Simulation summary

CsAgCo₂Cl₈ [P1] by r²SCAN+U+rVV10 → electron mass (along a) 6.9 m_e